Simulation summary

DFT (r2SCAN) predicts that a-Ni₅₄Ta₄₀P₆ (remark: a learned potential made the glass; some cells are partly ordered; this method failed its lab check) has a thermal conductivity at 100 K of 1.86 W/mK, a thermal conductivity at 150 K of 2.64 W/mK, a thermal conductivity at 200 K of 3.39 W/mK, a thermal conductivity at 250 K of 4.12 W/mK, a thermal conductivity at 400 K of 6.31 W/mK and a thermal conductivity at 500 K of 7.78 W/mK.
DFT (r2SCAN) predicts that a-Zr₇₉B₁₃Si₈ (remark: a learned potential made the glass; this method failed its lab check) has a thermal conductivity at 100 K of 1.81 W/mK, a thermal conductivity at 150 K of 2.55 W/mK, a thermal conductivity at 200 K of 3.27 W/mK, a thermal conductivity at 250 K of 3.98 W/mK, a thermal conductivity at 400 K of 6.13 W/mK and a thermal conductivity at 500 K of 7.59 W/mK.
DFT (r2SCAN) gives a-Ti₆₃W₂₃B₁₄ (remark: a learned potential made the glass; some cells are partly ordered; this method failed its lab check) a thermal conductivity at 100 K of 1.80 W/mK, a thermal conductivity at 150 K of 2.58 W/mK, a thermal conductivity at 200 K of 3.32 W/mK, a thermal conductivity at 250 K of 4.04 W/mK, a thermal conductivity at 400 K of 6.18 W/mK and a thermal conductivity at 500 K of 7.62 W/mK.